Simulation summary

triclinic ordered K0.5Na0.5SbSe2 [P-1] | HSE06 hybrid DFT | theoretical Eg (direct): 1.87 eV | theoretical fundamental gap including spin–orbit effects: 1.69 eV
Y on top of SiGe (001) | r2SCAN meta-GGA | interface energy per unit area: -2.07 J m-2
MgO (100) deposited on BaZrO3 (100) | r2SCAN+rVV10 | interfacial work of separation: 2.09 J m-2 | minimum distance across the interface d_min: 2.18 Å | interface dipole: 0.140 eV
Bi-on-As substitutional defect at the interface of Al0.5Ga0.5As on (001)-oriented GaAs, sheet concentration of 1.56×10¹⁴ atoms/cm² | r2SCAN meta-GGA | dopant energy on the As sublattice deep inside GaAs, relative to the primary interface site: 0.00 eV | energy for As-site substitution in the seventh GaAs atomic plane with respect to the main interfacial site: 0.00 eV | energy on the As site in the third GaAs atomic layer relative to the main interface site: 0.00 eV | relative energy when substituting for As in the first GaAs atomic layer (main interface site = 0): 0.09 eV | ΔE (substituting for As in Al0.5Ga0.5As atomic layer 2, relative to the main interface site): 0.19 eV | dopant energy on the As sublattice deep inside Al0.5Ga0.5As, relative to the primary interface site: 0.19 eV
rhombohedral Nb6LaK2Cl18 [R-3] | r2SCAN meta-GGA | K-site Vzz: 0.188 ×10²¹ V/m² | K quadrupolar asymmetry parameter ηQ: 0.00 | K quadrupolar coupling constant CQ (absolute value): 0.275 MHz | highest pure quadrupole resonance frequency of potassium: 0.137 MHz | La-site Vzz: -0.086 ×10²¹ V/m² | La quadrupolar asymmetry parameter ηQ: 0.00
monoclinic hafnium tetrafluoride [P2_1/c], at T = 300 K | r2SCAN meta-GGA | median free path ℓ of the phonons that carry heat: 24 nm | v_median of heat-carrying phonons: 2.9 km/s | median τ of heat-carrying phonons: 7.8 ps
tetragonal WMn2Ge [I4/mmm] | r2SCAN meta-GGA | R at λ = 450 nm: 52 % | R at λ = 550 nm: 59 % | R at λ = 633 nm: 57 % | R at λ = 650 nm: 57 %
monoclinic Zn3Au2Pd4 [C2/m] | r2SCAN meta-GGA | unscreened Drude plasma frequency ħω_p: 6.78 eV | smallest principal value of unscreened ħω_p: 6.50 eV | localized surface plasmon resonance quality factor −ε1/ε2 at 633 nm: 0.69 | total solar absorptance of an opaque surface: 30 % | luminous transmittance of a 10 nm thick film: 34 % | width of the hyperbolic frequency range: 0.00 eV
rhombohedral MnTeS2 [R-3m], biaxial ε∥ = -1%, (0001) plane | DFT (PBEsol) | net magnetization: 0.50 μB/atom
tetragonal Ga4PtPd [P4/mmm] | r2SCAN meta-GGA | theoretical electronic band gap: 0.00 eV
triclinic K2CoCr4O14·2H2O [P-1] | r2SCAN+U | effective mass of electrons at an angle of 13° to [1−10]: 5.3 m_0 | effective mass of electrons at an angle of 5° to [110]: 7.1 m_0
Heusler LiPd2Ge [Fm-3m] | B3LYP | formation energy: -0.64 eV/atom
amorphous Ti23Ta22Te55 oxide | r2SCAN+rVV10 (remark: a learned potential made the glass) | κ_min (Cahill-Pohl, 300 K): 0.69 W/(m·K) | high-T Cahill-Watson-Pohl minimum thermal conductivity: 0.73 W/(m·K) | longitudinal sound velocity vl: 3.68 km/s | shear-wave velocity VS: 2.09 km/s
monoclinic PtIr3Ba2 [C2/m] | DFT (PBEsol) (remark: doubtful) | energy relative to the ordered R-3m structure: 1.133 meV/atom
orthorhombic CsSbTeO6 [Imma] | r2SCAN meta-GGA | Sb quadrupolar coupling constant CQ (absolute value): 119 MHz | highest pure quadrupole resonance frequency of antimony: 34.9 MHz | Te-site Vzz: 9.63 ×10²¹ V/m² | Te quadrupolar asymmetry parameter ηQ: 0.65
hexagonal Sn3Rh2NiMg3 [P-62m] | r2SCAN meta-GGA | Ni–Sn nearest-neighbor distance: 2.63 Å | Rh–Sn nearest-neighbor distance: 2.72 Å | Mg–Rh nearest-neighbor distance: 2.83 Å